First-principles data

crystal	space group	theory	ρλ product along the least favorable axis [×10⁻¹⁶ Ω m²]
AuGeY$_{2}$	Amm2, no. 38	r²SCAN	59.2
S$_{3}$SbSr	Pnma, no. 62	r²SCAN	107
Sn$_{3}$SrZn$_{3}$	R-3m, no. 166	r²SCAN	57.4
PdPtZn	Cmmm	r²SCAN	10.3